Computed values

BeInAlSiN4 (space group No. 7), H at an interstitial site (H_i) by r²SCAN (remark: may include the filling of a band) → binding energy (BE) of one additional H atom -2.36 eV
B2 TiRu, Ti-site Gd (Gd_Ti), 1/16 substitution by PBEsol+DMFT → maximum long-time d-shell magnetic moment in the paramagnetic phase 0.052 μB, maximum equal-time d-shell moment 1.558 μB
double perovskite Ba2MgMoO6, Ba-site K (K_Ba), at the defect's most favorable μ limit by r2SCAN with HSE06 band edges → E_f(q = +1, EF = E_VBM) 1.66 eV, E_f(q = 0, EF = E_VBM) 1.78 eV
ordered CaSe0.2S0.8 (space group No. 12), Se interstitial (Se_i), at the defect's most favorable μ limit by r2SCAN with HSE06 band edges → E_f(q = +2, EF = E_VBM) 1.82 eV, E_f(q = +1, EF = E_VBM) 2.20 eV, E_f(q = -1, EF = E_VBM) 6.12 eV
SrCaMnSe3 (space group No. 63) by r2SCAN+rVV10 and HSE06 → high-frequency dielectric constant 5.26, ionic dielectric constant 5.91, refraction index 2.29, optical birefringence 0.076, sub-gap reflectivity R 0.154, αe 21.9 Å³ per formula unit
ScPd4Au3 (space group No. 139) by r²SCAN → abs. cross section per particle volume (small sphere in water, 400–700 nm) 14 μm²/μm³, abs. cross section per particle volume (small sphere in water, 700–1350 nm) 4.0 μm²/μm³
K3FeO3 (space group No. 12) by r²SCAN → Λ50 at 300 K (phonon BTE, r2SCAN) 8.6 nm, 4ph scattering rate Γ_4ph normalised by the total rate for heat-carrying modes at 300 K (BTE with r2SCAN force constants) 15.0 %
VGa (space group No. 123), (1 0 1) surface plane, VGa-terminated, with VGa beneath by r²SCAN → local moment on the vanadium atoms nearest the surface 1.94 μB
Ca2MgWO6 (space group P21/c), Al on Mg's site by r2SCAN with HSE06 band edges (remark: further charges may be stable) → transition level ε(+/0) measured from the VBM 4.01 eV, transition level ε(+/0) measured down from the CBM 0.83 eV
Zr6RhGe2 (space group No. 189) by r²SCAN → abs. cross section per particle volume (small sphere in water, 400–700 nm) 15 μm²/μm³, abs. cross section per particle volume (small sphere in water, 700–1350 nm) 4.9 μm²/μm³
Rb2Na2Mg3CdBi4 (space group No. 42) by HSE → calculated band gap 0.47 eV
HNiOF (space group No. 160), tetrahedral spin order by HSE → magnetization M 0.00 μB per atom